We ran DFT (r2SCAN) on tetragonal Ca2Cu3ZnSi4 (No. 115) and found that its formation energy is -0.37 eV per atom.